First-principles data

With r²SCAN, we obtain for CrB-type ThRh a density of 11.99 g/cm³, a cohesive energy of 6.69 eV/atom and a states at Fermi level of 0.58 per eV per atom.
Calculations on VWC2 (P63/mmc) with PBE yield a density of 10.92 g/cm³, an energy above competing phases of 36 meV/atom, a cohesive energy of 7.67 eV/atom and a states at Fermi level of 0.23 per eV per atom.
Calculations on LiMnPtSn (F-43m) with PBE yield a density of 9.70 g/cm³, an energy above competing phases of 31 meV/atom, a cohesive energy of 3.99 eV/atom and a states at Fermi level of 0.17 per eV per atom.
Calculations on CsMn4AsSe3 (Amm2) with r²SCAN yield a density of 4.04 g/cm³ and a cohesive energy of 3.61 eV/atom.
Calculations on YScS2 (R-3m) with r²SCAN yield a density of 4.24 g/cm³, an energy above competing phases of 20 meV/atom and a states at Fermi level of 0.50 per eV per atom.
Calculations on fcc Ir (Fm-3m) with PBEsol yield a density of 22.67 g/cm³, a mean distance to the nearest neighbour of 2.710 Å, a lattice constant a of 3.833 Å and a mean distance from the Ir site to its 12 nearest neighbours of 2.710 Å. Experimentally, Ir (Fm-3m) has a density of 22.5 g/cm³ (given as specific gravity) and a = 3.839 Å (fcc, synthetic).
With PBE, we obtain for C14 TmOs2 a density of 17.15 g/cm³, an energy above competing phases of -209 meV/atom and a states at Fermi level of 1.06 per eV per atom.
Calculations on AgNO3·H2O (C2) with r²SCAN yield a density of 3.38 g/cm³, an energy above competing phases of 19 meV/atom and a cohesive energy of 3.52 eV/atom.
With r²SCAN, we obtain for GdRh6Sb4 (P-6m2) a density of 10.51 g/cm³, a cohesive energy of 4.89 eV/atom and a states at Fermi level of 0.50 per eV per atom.
Calculations on WOI4 (I4/m) with r2SCAN+D4 yield a density of 6.21 g/cm³ and a states at Fermi level of 0.11 per eV per atom.
Calculations on TaIrAs (Pnma) with r²SCAN yield a density of 15.95 g/cm³, an energy above competing phases of 358 meV/atom, a cohesive energy of 6.29 eV/atom and a states at Fermi level of 0.70 per eV per atom.
Calculations on CuV2S4 (F-43m) with PBEsol yield a density of 4.37 g/cm³ and a states at Fermi level of 0.44 per eV per atom. As measured, CuV2S4 (spinel, Fd-3m) has a density of 4.12 g/cm³ (X-ray density).
Calculations on InAlTe3 (Cc) with r²SCAN yield a density of 4.97 g/cm³, an energy above competing phases of 1 meV/atom and a cohesive energy of 3.07 eV/atom.
Calculations on Y2BiO2 (I4/mmm) with r²SCAN yield a density of 6.89 g/cm³, an energy above competing phases of -62 meV/atom, a cohesive energy of 6.18 eV/atom and a states at Fermi level of 0.12 per eV per atom.
With r²SCAN, we obtain for Al2B2P2O11 (Imm2) a density of 1.57 g/cm³, an energy above competing phases of 75 meV/atom and a cohesive energy of 6.08 eV/atom.
Calculations on CuMnTe2 (Pca21) with r²SCAN yield a density of 5.59 g/cm³, an energy above competing phases of 52 meV/atom, a cohesive energy of 3.20 eV/atom and a states at Fermi level of 0.41 per eV per atom.
With r²SCAN, we obtain for ThNi2Al (R-3m) a density of 8.94 g/cm³, an energy above competing phases of -8 meV/atom, a cohesive energy of 5.28 eV/atom and a states at Fermi level of 0.71 per eV per atom.
Calculations on LiAlTeCl2 (Pmn21) with r²SCAN yield a density of 2.77 g/cm³, an energy above competing phases of 51 meV/atom and a cohesive energy of 3.46 eV/atom.
With r²SCAN, we obtain for Tm4AuN3 (Cmcm) a density of 12.07 g/cm³, an energy above competing phases of 68 meV/atom and a states at Fermi level of 0.25 per eV per atom.
With r²SCAN, we obtain for Mn2Se2S (R-3m) a density of 4.86 g/cm³, an energy above competing phases of 66 meV/atom, a cohesive energy of 3.68 eV/atom and a states at Fermi level of 0.23 per eV per atom.
Calculations on AgAlSn2P4 (I-4) with r2SCAN+rVV10 yield a density of 4.44 g/cm³, an energy above competing phases of 38 meV/atom and a cohesive energy of 3.70 eV/atom.
Calculations on NbCo3Rh4 (P4/mmm) with r²SCAN yield a density of 10.60 g/cm³, a cohesive energy of 5.47 eV/atom and a states at Fermi level of 0.685 per eV per atom.
With r2SCAN+rVV10, we obtain for CsRbO (F-43m) a density of 4.72 g/cm³, an energy above competing phases of 38 meV/atom and a cohesive energy of 2.59 eV/atom.
Calculations on B2 ScAl with r²SCAN yield a density of 3.12 g/cm³, a cohesive energy of 4.28 eV/atom and a states at Fermi level of 0.36 per eV per atom.
Calculations on SiP2 (I-42m) with r2SCAN+rVV10 yield a density of 2.73 g/cm³, a cohesive energy of 4.00 eV/atom and a states at Fermi level of 0.227 per eV per atom.
Calculations on Sr2PdAu (Fm-3m) with r²SCAN yield a density of 7.48 g/cm³, an energy above competing phases of 71 meV/atom, a cohesive energy of 3.44 eV/atom and a states at Fermi level of 0.53 per eV per atom.
Calculations on TcSb2 (Pnnm) with r2SCAN+rVV10 yield a density of 8.52 g/cm³, a cohesive energy of 4.14 eV/atom and a states at Fermi level of 0.31 per eV per atom.
With r2SCAN+U, we obtain for NiCrO(AsO4) (C2/c) a density of 4.80 g/cm³.
With r²SCAN, we obtain for TlPbBiF6 (Imm2) a density of 7.72 g/cm³, an energy above competing phases of 37 meV/atom and a cohesive energy of 3.80 eV/atom.
Calculations on ZrNi2ZnBi2 (P-4m2) with r²SCAN yield a density of 9.76 g/cm³, a cohesive energy of 3.76 eV/atom and a states at Fermi level of 0.18 per eV per atom.
Calculations on β-MnO2 (P42/mnm) with PBE (remark: not the ground state) yield a density of 5.049 g/cm³, a mean distance to the nearest neighbour of 1.892 Å, a lattice constant a of 4.455 Å, a lattice constant c of 2.882 Å and a mean distance from the Mn site to its 6 nearest neighbours of 1.903 Å. Measurements on it find a density of 5.06 g/cm³ (pyrolusite, from specific gravity) and a = 4.388, c = 2.865 Å (pyrolusite, 298 K, X-ray diffraction).
Calculations on Gd2MgAu3 (P-3m1) with PBE yield a density of 11.41 g/cm³, an energy above competing phases of 17 meV/atom, a cohesive energy of 3.78 eV/atom and a states at Fermi level of 0.64 per eV per atom.